Simulation summary

Within r²SCAN+rVV10, LaY5Sb6 in C2/m is found to have an elastic constant (C11) of 113 GPa, an elastic constant (C12) of 32.4 GPa, an elastic constant (C13) of 46.1 GPa, an elastic constant (C22) of 113 GPa, an elastic constant (C23) of 46.3 GPa and an elastic constant (C33) of 99.2 GPa.
ZrRuAl2 in P4/mmm was studied in r2SCAN meta-GGA, where its elastic constant (C11) equals 263 GPa, its elastic constant (C12) equals 102 GPa, its elastic constant (C13) equals 94.6 GPa, its elastic constant (C33) equals 219 GPa, its elastic constant (C44) equals 107 GPa and its elastic constant (C66) equals 94.8 GPa.
MnRhTiS4 in Cm was studied in r2SCAN meta-GGA, where its elastic constant (C46) equals -3.3 GPa.
Ti2TaRh3 in P4/mmm was studied in r2SCAN meta-GGA, where its elastic constant (C11) equals 351 GPa, its elastic constant (C12) equals 130 GPa, its elastic constant (C13) equals 190 GPa, its elastic constant (C33) equals 299 GPa, its elastic constant (C44) equals 73.1 GPa and its elastic constant (C66) equals 46.0 GPa.
La5Co3 in P-1 was studied in r2SCAN meta-GGA, where its elastic constant (C24) equals 0.7 GPa, its elastic constant (C25) equals -2.9 GPa, its elastic constant (C26) equals 3.8 GPa, its elastic constant (C34) equals -3.0 GPa, its elastic constant (C35) equals -2.5 GPa and its elastic constant (C36) equals 0.8 GPa.
Within r2SCAN meta-GGA, C15 ErPt2 is found to have an elastic constant (C11) of 266 GPa, an elastic constant (C12) of 145 GPa and an elastic constant (C44) of 100 GPa.
Within r²SCAN+rVV10, PtC8H12S4 in P-1 is found to have an elastic constant (C45) of -1.7 GPa, an elastic constant (C46) of -4.8 GPa and an elastic constant (C56) of 2.5 GPa.
Ba8PdPtAg2 in P2/m was studied in r2SCAN meta-GGA, where its elastic constant (C46) equals 2.5 GPa.
MnFeSbO6 in P42nm was studied in r²SCAN+U, where its elastic constant (C11) equals 281 GPa, its elastic constant (C12) equals 189 GPa, its elastic constant (C13) equals 148 GPa, its elastic constant (C33) equals 455 GPa, its elastic constant (C44) equals 122 GPa and its elastic constant (C66) equals 212 GPa.
Ag4SF in P-1 was studied in r2SCAN meta-GGA, where its elastic constant (C24) equals -12.2 GPa, its elastic constant (C25) equals -10.1 GPa, its elastic constant (C26) equals -1.9 GPa, its elastic constant (C34) equals 4.3 GPa, its elastic constant (C35) equals -14.3 GPa and its elastic constant (C36) equals -5.4 GPa.
Within r2SCAN meta-GGA, TaPdPt4 in C2/m is found to have an elastic constant (C46) of 1.0 GPa.
La2YGe2 in P4/mbm was studied in r2SCAN meta-GGA, where its elastic constant (C11) equals 117 GPa, its elastic constant (C12) equals 34.4 GPa, its elastic constant (C13) equals 39.2 GPa, its elastic constant (C33) equals 106 GPa, its elastic constant (C44) equals 34.4 GPa and its elastic constant (C66) equals 46.2 GPa.
Within r²SCAN+rVV10 and r²SCAN, Ca2MgSbAs in Cmc21 is found to have an elastic constant (C44) of 21.4 GPa, an elastic constant (C55) of 37.6 GPa and an elastic constant (C66) of 34.5 GPa.
Within r2SCAN meta-GGA, Nb5In2Ga in I4/mcm is found to have an elastic constant (C11) of 276 GPa, an elastic constant (C12) of 85.0 GPa, an elastic constant (C13) of 101 GPa, an elastic constant (C33) of 294 GPa, an elastic constant (C44) of 64.1 GPa and an elastic constant (C66) of 86.8 GPa.
Cs2PaBr2Cl4 in C2/m was studied in r²SCAN+rVV10, where its elastic constant (C44) equals 6.3 GPa, its elastic constant (C55) equals 8.1 GPa, its elastic constant (C66) equals 6.8 GPa, its elastic constant (C15) equals -1.1 GPa, its elastic constant (C25) equals -0.5 GPa and its elastic constant (C35) equals 1.2 GPa.
NiGeF6 in R-3 was studied in r²SCAN+U, where its elastic constant (C11) equals 82.0 GPa, its elastic constant (C12) equals -9.2 GPa, its elastic constant (C13) equals 36.0 GPa, its elastic constant (C33) equals 121 GPa, its elastic constant (C44) equals 62.3 GPa and its elastic constant (C14) equals -26.7 GPa.
Within r²SCAN+rVV10, MnScInTe3 in Cmcm is found to have an elastic constant (C11) of 58.9 GPa, an elastic constant (C12) of 20.3 GPa, an elastic constant (C13) of 15.3 GPa, an elastic constant (C22) of 37.7 GPa, an elastic constant (C23) of 15.9 GPa and an elastic constant (C33) of 67.4 GPa.
Within r2SCAN meta-GGA, Y4SiCBi in Cmcm is found to have an elastic constant (C44) of 25.1 GPa, an elastic constant (C55) of 69.5 GPa and an elastic constant (C66) of 28.3 GPa.
RhHg2 in P4/mmm was studied in r2SCAN meta-GGA, where its elastic constant (C11) equals 187 GPa, its elastic constant (C12) equals 35.5 GPa, its elastic constant (C13) equals 82.9 GPa, its elastic constant (C33) equals 180 GPa, its elastic constant (C44) equals 54.6 GPa and its elastic constant (C66) equals 17.6 GPa.
Within r2SCAN meta-GGA, Bi2MgTiO6 (bismuth magnesium titanate) in R3 is found to have an elastic constant (C15) of -4.9 GPa.
Within r²SCAN+U, Ag5Fe2F12 in C2/m is found to have an elastic constant (C11) of 95.9 GPa, an elastic constant (C12) of 58.6 GPa, an elastic constant (C13) of 46.4 GPa, an elastic constant (C22) of 121 GPa, an elastic constant (C23) of 39.4 GPa and an elastic constant (C33) of 54.2 GPa.
CsGaH4 in Pnma was studied in r2SCAN meta-GGA, where its elastic constant (C11) equals 15.5 GPa, its elastic constant (C12) equals 7.1 GPa, its elastic constant (C13) equals 6.3 GPa, its elastic constant (C22) equals 14.7 GPa, its elastic constant (C23) equals 5.0 GPa and its elastic constant (C33) equals 18.1 GPa.
LaY2PdPt2Sn3 in Amm2 was studied in r2SCAN meta-GGA, where its elastic constant (C44) equals 52.5 GPa, its elastic constant (C55) equals 62.8 GPa and its elastic constant (C66) equals 49.3 GPa.
Within r2SCAN meta-GGA, turquoise (CuAl6(PO4)4(OH)8·4H2O) is found to have an elastic constant (C24) of 15.5 GPa, an elastic constant (C25) of 9.6 GPa, an elastic constant (C26) of 29.1 GPa, an elastic constant (C34) of 28.5 GPa, an elastic constant (C35) of -7.5 GPa and an elastic constant (C36) of 10.1 GPa.